Computed values

Within HSE06, Cs2TaTlPo4 (I-42m) is found to have a calculated energy gap of 2.0 eV.

ArCaCl2 (R-3m) was studied in DD-r²SCANH, where its calculated energy gap equals 10.0 eV.

InAl2N3 (P3m1) (biaxial ε_∥ = +3%, (0001) plane) was studied in PBE+rVV10L, where its calculated energy gap equals 1.2 eV.

scheelite-type BaWO4 (I41/a) was studied in r2SCAN, where its calculated energy gap equals 5.2 eV.

Within r²SCAN+rVV10, SrCaSi (Pnma) is found to have a calculated energy gap of 0.7 eV.

hexagonal HfB2 (uniaxial strain ε = -1.6% along [0001]) was studied in LDA (VWN), where its calculated energy gap equals 0.0 eV. As measured, unstrained HfB2 (P6/mmm) has a band gap of 0 eV (a metal, no gap).

Within HSE06@PBE, Li2PbMgP2O8 (P-3) is found to have a calculated energy gap of 6.5 eV.

Within HSE06, BN (P-6m2) (started as WC type) is found to have a calculated energy gap of 0.0 eV. In the lab, BN (hexagonal, P63/mmc) shows a band gap of 5.95 eV (single crystal, direct).

The (010) face of FeCoB2 (Amm2) (film 4.3 angstroms in thickness) was studied in PBE, where its calculated energy gap equals 0.0 eV.

ScPt4Al (I4/mmm) was studied in r2SCAN, where its calculated energy gap equals 0.0 eV.

Li2CP2 (I4/mmm) was studied in PBEsol, where its calculated energy gap equals 0.9 eV.

Within evGW0, Na2Ca2NCl3 (R-3m) is found to have a calculated energy gap of 4.1 eV.

Within HSE06, PbGeCO (P3m1) is found to have a calculated energy gap of 0.0 eV.

Within r²SCAN+rVV10, GdLuCu2Se4 (P2/m) is found to have a calculated energy gap of 1.2 eV.

Within HSE06, rhombohedral Sb2Te3 (R-3m) is found to have a calculated energy gap of 0.4 eV. Measurements on it find a band gap of 0.3 eV (rhombohedral).

La2MnCrO6 (C2/m) was studied in HSE06, where its calculated energy gap equals 2.7 eV.